CdMg3O4 (space group P-4m2) by LAK -> unit cell volume 104.5 Å³, number of atoms in the cell 8
Pd2O3F2 (space group C2/m) by r²SCAN -> unit cell volume 314.4 Å³, number of formula units Z 4, volume per atom 11.23 Å³
TiTa (space group Cmmm) by PBE -> cell volume V (Z = 2) 70.67 Å³
Co2Pd2SiGe (space group P3m1) by PBEsol -> volume of the conventional unit cell 76.52 Å³, number of atoms in the cell 6
ZnNiSi2O6 (space group C2/c) by r²SCAN -> unit cell volume 428.8 Å³, number of formula units Z 4
strontiofluorite (SrF2) by PBEsol -> unit cell volume (Z = 4) 190.8 Å³
Sr23Zr4TiO32 (space group Cmmm) by r²SCAN -> unit-cell volume (Z = 2) 2058 Å³
In5AlP6 (space group Pm) by r²SCAN -> unit cell volume 297.1 Å³, number of formula units Z 1
WSeTe (space group Cm) by optB88-vdW -> unit-cell volume 291.9 Å³, number of formula units Z 4
wurtzite ZnSe by Stillinger-Weber (force field) -> volume of the conventional unit cell 91.09 Å³, number of formula units Z 2
CoAl2O4 (space group Fd-3m) by r²SCAN -> unit cell volume (Z = 8) 530.3 Å³
Bi2CuO4 (space group I4/mmm) by PBEsol -> unit cell volume (Z = 2) 189.4 Å³, volume per atom 13.53 Å³
PbNi2V2O8 (space group R-3) by PBE+U -> unit cell volume (hexagonal axes, 39 atoms) 489.5 Å³
Na2PbBr4 (space group Cmmm) by r2SCAN+D3(BJ) -> unit cell volume (14 atoms) 425.2 Å³
Ni3Sb (space group P-4m2) by r²SCAN -> unit-cell volume 173.9 Å³, number of formula units Z 3
TmCrGe (space group Pnma) by r²SCAN -> unit cell volume (Z = 8) 465.8 Å³
YRhGa (space group Pnma) by PBEsol -> cell volume V 220.6 Å³, number of atoms in the cell 12
SnBi2 (space group R-3m) by r²SCAN -> unit-cell volume (hexagonal axes) 667.3 Å³, number of atoms in the cell 18
In4Se5S (space group C2/m) by r2SCAN+rVV10 -> unit-cell volume 1001 Å³, number of atoms in the cell 40, volume per atom 25.03 Å³
TiNbSi (space group P-62m) by r²SCAN -> volume of the conventional unit cell 146.2 Å³, number of atoms in the cell 9
NiAs-type CrTe by r²SCAN -> unit cell volume 95.04 Å³, number of formula units Z 2, volume per atom 23.76 Å³
C11H8FN3O (space group Pc) by r2SCAN+rVV10 -> conventional cell volume 452.2 Å³, number of formula units Z 2, volume per atom 9.420 Å³
CBiO3 (space group R-3m) by LDA -> volume of the conventional unit cell (hexagonal axes) 382.2 Å³, number of formula units Z 6, volume per atom 12.74 Å³
Ag2AuZn (space group I4/mmm) by r²SCAN -> unit-cell volume (16 atoms) 263.2 Å³
HgZn2BeTe4 (space group I-42m) by r2SCAN+rVV10 -> volume of the unit cell (Z = 2) 446.4 Å³
LiThPt (space group P-62m) by r²SCAN -> unit-cell volume 189.9 Å³, number of formula units Z 3
OsSe2Br12 (space group C2/m) by rVV10 -> volume of the unit cell 918.4 Å³, number of formula units Z 2
SbSeCl (space group P6_3mc) by PET-MAD-S 1.6+D3(BJ) (machine-learned potential) -> unit-cell volume (6 atoms) 166.1 Å³, volume per atom 27.69 Å³
LiY7Si8 (space group Pmmn) by r²SCAN -> conventional cell volume 684.5 Å³, number of formula units Z 2, volume per atom 21.39 Å³
W3Ga (space group Pmna) by r²SCAN -> unit cell volume 249.8 Å³, number of formula units Z 4
Y2AgHgGa4Al2 (space group C222) by r²SCAN -> unit-cell volume (20 atoms) 387.5 Å³, volume per atom 19.38 Å³
MoWIr6Ge8 (space group R3) by r²SCAN -> cell volume (hexagonal axes, 48 atoms) 743.0 Å³